NiB4O7 (Cmcm), (100) surface, ending in O over B by r2SCAN+U → vertical relaxation of surface oxygen (negative towards the centre of the slab) 0.06 Å
CdSbS₂Br (C2/m, no. 12), (100) surface, outermost layer Sb, subsurface S by r2SCAN meta-GGA → vertical relaxation of surface antimony (negative towards the centre of the slab) -0.28 Å
SrTi4O8 (P-1), (011) surface, ending in half a plane of O over half a plane of O and Ti by r2SCAN+U → vertical relaxation of surface oxygen (negative towards the centre of the slab) -0.13 Å
trirutile CuTa₂O₆, (110) surface, outermost layer 3 O, subsurface Cu₂Ta₄O₆ by r2SCAN meta-GGA → vertical relaxation of surface oxygen (negative towards the centre of the slab) -0.04 Å
AuV₂S₄ (Imm2, no. 44), (010) surface, outermost layer half a plane of Au, subsurface 2 S by r2SCAN meta-GGA → vertical relaxation of surface gold (negative towards the centre of the slab) -0.04 Å
CaBi₂O₆ (P4₂/mnm, no. 136), (001) surface, outermost layer half a plane of CaO₂, subsurface Bi by r2SCAN meta-GGA → vertical relaxation of surface calcium (negative towards the centre of the slab) -0.08 Å
LaTaO₄ (C2/c, no. 15), (010) surface, outermost layer 2 O, subsurface La by r2SCAN meta-GGA → vertical relaxation of surface oxygen (negative towards the centre of the slab) -0.04 Å
La₅Pt₂O₁₂ (C2/m, no. 12), (100) surface, outermost layer 2 La, subsurface 2 O by r2SCAN meta-GGA → vertical relaxation of surface lanthanum (negative towards the centre of the slab) -0.26 Å
Y₆RuRh₅ (Cmmm, no. 65), (100) surface, outermost layer Y₆RuRh₅, subsurface Y₆RuRh₅ by r2SCAN meta-GGA → vertical relaxation of surface yttrium (negative towards the centre of the slab) 0.06 Å, vertical relaxation of surface ruthenium (negative towards the centre of the slab) -0.20 Å, vertical relaxation of surface rhodium (negative towards the centre of the slab) -0.21 Å
PtGe₂ (Pnnm, no. 58), (110) surface, outermost layer Ge, subsurface Ge and 2 Pt by r2SCAN meta-GGA → vertical relaxation of surface germanium (negative towards the centre of the slab) -0.65 Å
SrCu₉Sn₄ (I4/mcm, no. 140), (110) surface, outermost layer half a plane of Sr, subsurface Sn by r2SCAN meta-GGA → vertical relaxation of surface strontium (negative towards the centre of the slab) -0.25 Å
α′-Ag₃In, (110) surface, outermost layer half a plane of AgIn, subsurface 2 Ag by r2SCAN meta-GGA → vertical relaxation of surface silver (negative towards the centre of the slab) -0.18 Å, vertical relaxation of surface indium (negative towards the centre of the slab) -0.06 Å
CaFe2As2 (I4/mmm), (101) surface, ending in As over Fe by r2SCAN meta-GGA → vertical relaxation of surface arsenic (negative towards the centre of the slab) 0.07 Å
SrCaSnN (Cmcm), (150) surface, ending in Sn over SrCa by r2SCAN meta-GGA → vertical relaxation of surface tin (negative towards the centre of the slab) -0.27 Å
Ca₂ScGaTe₅ (Cmc2₁, no. 36), (010) surface, outermost layer ScTe, subsurface Te by r2SCAN+rVV10 → vertical relaxation of surface scandium (negative towards the centre of the slab) -0.20 Å, vertical relaxation of surface tellurium (negative towards the centre of the slab) 0.13 Å
Ba₂Nb₆O₁₅(TeO₃)₂ (C2/m, no. 12), (201̄) surface, outermost layer half a plane of O, subsurface O by r2SCAN meta-GGA → vertical relaxation of surface oxygen (negative towards the centre of the slab) 0.30 Å
CaIrO3 (Cmcm), (100) surface, ending in CaIrO3 over CaIrO3 by r2SCAN meta-GGA → vertical relaxation of surface iridium (negative towards the centre of the slab) -0.05 Å, vertical relaxation of surface calcium (negative towards the centre of the slab) 0.05 Å
MnInF3 (P-1), (100) surface, ending in In over F by r2SCAN+U+rVV10 → vertical relaxation of surface indium (negative towards the centre of the slab) 0.16 Å
Ag₂BeSnSe₄ (I4̄2m, no. 121), (001) surface, outermost layer half a plane of Ag, subsurface 2 Se by r2SCAN+rVV10 → vertical relaxation of surface silver (negative towards the centre of the slab) -1.12 Å
LaSeCl (Pnma, no. 62), (001) surface, outermost layer Se, subsurface La by r2SCAN+rVV10 → vertical relaxation of surface selenium (negative towards the centre of the slab) 0.01 Å
MnNbS₅ (P2₁/m, no. 11), (201) surface, outermost layer half a plane of S, subsurface 2 S, half a plane of S and S by r2SCAN+rVV10 → vertical relaxation of surface sulfur (negative towards the centre of the slab) 0.05 Å
tetragonal Mg₂TiO₄, (110) surface, outermost layer half a plane of Mg, subsurface MgTiO₃ by r2SCAN meta-GGA → vertical relaxation of surface magnesium (negative towards the centre of the slab) -0.87 Å
ilmenite CdSnO₃ (R3̄, no. 148), (0001) surface, outermost layer Cd, subsurface 3 O by r2SCAN meta-GGA → vertical relaxation of surface cadmium (negative towards the centre of the slab) -0.49 Å
CrB-type SrGe, (010) surface, outermost layer Sr, subsurface Ge by r2SCAN meta-GGA → vertical relaxation of surface strontium (negative towards the centre of the slab) -0.04 Å
Sr₃Tl₅ (Cmcm, no. 63), (110) surface, outermost layer Tl, subsurface Sr by r2SCAN meta-GGA → vertical relaxation of surface thallium (negative towards the centre of the slab) -0.22 Å
BaVO3 (Pm-3m), (111) surface, ending in half a plane of V over BaO3 by r2SCAN meta-GGA → vertical relaxation of surface vanadium (negative towards the centre of the slab) -0.26 Å
KHC₂O₄ (P2₁/c, no. 14), (102̄) surface, outermost layer K, subsurface HCO₃ by r2SCAN+rVV10 → vertical relaxation of surface potassium (negative towards the centre of the slab) -0.37 Å
SrCaCuSi₃ (Fmmm, no. 69), (001) surface, outermost layer half a plane of Sr, subsurface 2 Si by r2SCAN meta-GGA → vertical relaxation of surface strontium (negative towards the centre of the slab) 0.01 Å
Ag₂HgSiSe₄ (I4̄2m, no. 121), (001) surface, outermost layer half a plane of Ag, subsurface 2 Se by r2SCAN+rVV10 → vertical relaxation of surface silver (negative towards the centre of the slab) -1.30 Å
Pd₅Ge (C2/m, no. 12), (001) surface, outermost layer half a plane of Pd, subsurface Pd and Pd by r2SCAN meta-GGA → vertical relaxation of surface palladium (negative towards the centre of the slab) -0.53 Å
BaGe2F6 (C2/c), (110) surface, ending in F over Ba by r2SCAN meta-GGA → vertical relaxation of surface fluorine (negative towards the centre of the slab) 0.03 Å
GeF₃ (Fm3̄m, no. 225), (210) surface, outermost layer F, subsurface F and Ge₂F₂ by r2SCAN meta-GGA → vertical relaxation of surface fluorine (negative towards the centre of the slab) -1.25 Å